Simulation summary

## EuThGe2O7 in C2
r²SCAN results
states at the Fermi level per eV per atom of its element (Eu 5d): 0.004
states at the Fermi level per eV per atom of its element (Eu 4f): 1.38
states at the Fermi level per eV per atom of its element (Th 6d): 0.004
states at the Fermi level per eV per atom of its element (Th 5f): 0.005
states at the Fermi level per eV per atom of its element (Ge 4s): 0.001
states at the Fermi level per eV per atom of its element (Ge 4p): 0.001

## PtNi3Cu2 in P-3m1
r²SCAN results
density of states within about 0.4 eV of the Fermi level: 0.919 states/eV per atom
spin polarisation near the Fermi level: -61.07 %
shear modulus (Hill average): 83.21 GPa
Young's modulus (Hill average): 219.5 GPa
elastic constant C11: 348.7 GPa
elastic constant C12: 141.3 GPa

## CrRhS3 in P21/m
r2SCAN+rVV10 results
formation energy: -0.8 eV/atom

## Ca2CrO3Cl in P4/nmm
HSE12 results
hole mass (harmonic mean over directions): 1.304 m_e
largest spin moment on one atom: 2.513 μB

## Cs2AuBr in Fm-3m
r²SCAN results
elastic constant C44: 8.55 GPa
Poisson's ratio (Hill average): 0.242
longitudinal speed of sound in a polycrystal: 2.167 km/s
transverse speed of sound in a polycrystal: 1.265 km/s
elastic Debye temperature: 121.9 K

## CuBr (100) deposited on MgGeP2 (001)
r2SCAN+rVV10 results
remark: this method missed its lab check
valence offset (film less substrate): 1.32 eV
conduction offset (film less substrate): 0.51 eV

## SnNI in P4/nmm, lattice parameters set to CeNI values
rVV10 results
density of states within about 0.2 eV of the Fermi level: 0.870 states/eV per atom

## Pd2PtGa2 in Cmc2_1
r²SCAN results
permittivity at 633 nm (ε1): -3.3
permittivity at 633 nm (ε2): 17

## Tb3ONSe2 in C2/m, F on O's site
HSE06 results
remark: 4f levels left out
transition level above valence band (+1/0): 2.88 eV
transition level below conduction band (+1/0): 0.06 eV

## SrNiZrS3 in Cmcm
r²SCAN results
volume: 19 Å³/atom

## Zr2Pd2GaBi in I-42d
r2SCAN with spin–orbit coupling results
valence spin splitting: 0.00 meV
conduction spin splitting: 15 meV
conduction spin splitting coefficient α: 0.36 eV Å

## Sc2TiVO6 in R3
r2SCAN+U shifted to the HSE06 gap results
refractive index at 589 nm (across c): 3.61
refractive index at 589 nm (along c): 3.59